We ran PBEsol, with the gap widened to HSE06's on CsLuO₂ in P6₃/mmc (carriers: electrons) and found that its electronic permittivity with the gap widened to HSE06's is 3.8 and its static permittivity with the gap widened to HSE06's is 20.2.